Simulation summary

At the r2SCAN+U level, CuMnTeO4F2 (Pna21) shows a conventional cell volume (Z = 4) of 425.9 Å³.
At the hybrid DFT (HSE06) level, thiospinel CuRh2S4 shows a cell volume V of 940.2 Å³ and a number of formula units Z of 8.
According to DFT (r2SCAN), α-PbO2 (Pbcn) has a volume of the unit cell (12 atoms) of 164.5 Å³ and a volume per atom of 13.70 Å³.
According to DFT-PBEsol, ordered PbZr0.5Ti0.5O3 (P4mm, no. 99) has a volume of the unit cell of 134.3 Å³, a number of atoms in the cell of 10 and a volume per atom of 13.43 Å³.
At the DFT (r2SCAN) level, ZrNbW2C2 (Pm) shows a unit-cell volume (6 atoms) of 82.88 Å³.
At the DFT (LDA) level, BiSbSi2O7 (C2, no. 5) shows a unit cell volume of 287.1 Å³ and a number of atoms in the cell of 22.
At the DFT (LDA) level, C18H15BrF3NO (P1, no. 1) shows a conventional cell volume (Z = 1) of 370.4 Å³.
At the DFT (r2SCAN) level, SrEuNb2O6 (Fm-3m, no. 225) shows a unit cell volume (40 atoms) of 525.6 Å³ and a volume per atom of 13.14 Å³.
At the PBE+U level, Rb3LiV2O7 (C2221, no. 20) shows a volume of the conventional unit cell of 956.3 Å³ and a number of formula units Z of 4.
According to DFT (r2SCAN), MgCdZn3O5 (R3m) has a cell volume V (hexagonal axes) of 378.1 Å³ and a number of formula units Z of 3.
According to DFT (r2SCAN), magnesium silicon arsenide (MgSiAs2) (Pmc21, no. 26) has a unit cell volume of 187.6 Å³ and a number of formula units Z of 2.
According to DFT (LDA), Ni6AgSb (P-6m2, no. 187) (remark: doubtful) has a unit cell volume of 94.43 Å³ and a number of atoms in the cell of 8.
At the MACE-MPA-0 (machine-learned potential) level, Ru3Co (P-6m2, no. 187) shows a volume of the conventional unit cell of 52.98 Å³ and a number of atoms in the cell of 4.
According to r2SCAN+D4, LiAuI4 (P21/m) has a unit cell volume of 427.0 Å³, a number of formula units Z of 2 and a volume per atom of 35.58 Å³.
According to hybrid DFT (HSE06), SrMg2Ag4 (I4/mmm, no. 139) has a cell volume of 306.5 Å³ and a number of atoms in the cell of 14.
At the DFT-PBEsol level, beryllium oxide (BeO) (Fm-3m, no. 225) shows a unit-cell volume of 47.55 Å³ and a number of formula units Z of 4.
At the r2SCAN+rVV10 level, MgGeAs2 (I-42d) shows a unit cell volume (16 atoms) of 390.7 Å³.
At the PET-MAD-S 1.6 (machine-learned potential) level, LiZnSb (F-43m) shows a volume of the conventional unit cell (12 atoms) of 253.8 Å³ and a volume per atom of 21.15 Å³.
According to DFT (r2SCAN), Sc2PtIn (P4/mmm) has a volume of the conventional unit cell of 80.72 Å³ and a number of atoms in the cell of 4.
At the DFT (r2SCAN) level, ScNi (Cmcm, no. 63) shows a unit-cell volume of 130.5 Å³ and a number of formula units Z of 4.
At the MACE-MPA-0 (machine-learned potential) level, Cs2AuCuO2 (C2/m) shows a unit cell volume of 349.1 Å³ and a number of atoms in the cell of 12.
According to DFT-PBE, AuPdSn2 (P-3m1) has a unit cell volume (4 atoms) of 88.16 Å³.
At the DFT-PBEsol level, KLaSn2O6 (P4/mmm) shows a unit-cell volume (Z = 1) of 134.0 Å³.
At the DFT-PBEsol level, FeCo3 (I4/mmm, no. 139) shows a unit cell volume of 170.1 Å³ and a number of atoms in the cell of 16.
According to mBEEF, Sr2BaPbS4 (P2/m) has a unit cell volume of 233.3 Å³ and a number of formula units Z of 1.
At the DFT (r2SCAN) level, Sn2Ge (R-3m) shows a volume of the conventional unit cell (hexagonal axes, 9 atoms) of 220.5 Å³ and a volume per atom of 24.50 Å³.
According to DFT-PBE, BaCuP (P63/mmc) has a unit cell volume of 141.4 Å³ and a number of formula units Z of 2.
At the r2SCAN+rVV10 level, CoIr3 (Pm-3m) shows a cell volume V of 53.17 Å³, a number of formula units Z of 1 and a volume per atom of 13.29 Å³.
At the DFT (r2SCAN) level, Sr3Al2Si2 (Immm, no. 71) shows a unit cell volume (Z = 2) of 391.4 Å³.
According to PET-OMAD-S (machine-learned potential), Pb3Hg2Se5 (R3m, no. 160) has a unit-cell volume (hexagonal axes, Z = 3) of 1021 Å³.
At the r2SCAN+rVV10 level, NaTlZrCl6 (P-31c, no. 163) shows a volume of the conventional unit cell of 532.1 Å³ and a number of atoms in the cell of 18.
According to DFT-PBEsol, InGaAl2Se6 (R3, no. 146) has a unit cell volume (hexagonal axes) of 654.6 Å³ and a number of formula units Z of 3.